Calculated properties

Within PBEsol+DMFT, B11 TiAg [P4/nmm] is found to have an electronic specific heat coefficient of 1.850 mJ/(mol K²). Dy3 Np1 O8 [I4/mmm] was studied in r2SCAN, harmonic, at constant volume, where its molar heat capacity at constant volume at 298 K (harmonic, r²SCAN) equals 238 J/(mol K). Within r2SCAN+U, Mo1 O6 Sr4 [C2/c] is found to have an entropy of lattice vibrations at 50 K of 20 J/(mol K), an entropy of lattice vibrations at 100 K of 75 J/(mol K), an entropy of lattice vibrations at 200 K of 185 J/(mol K), an entropy of lattice vibrations at 298 K of 272 J/(mol K), an entropy of lattice vibrations at 600 K of 447 J/(mol K) and an entropy of lattice vibrations at 1000 K of 583 J/(mol K). glassy Co–Y–Fe (60 at.% Co, 22 at.% Y and 18 at.% Fe) was studied in DFT (r2SCAN) (remark: a learned potential made the glass), where its lattice vibrational entropy at 300 K equals 4.04 k_B per atom and its zero-point vibrational energy (ZPVE) equals 31.2 meV per atom.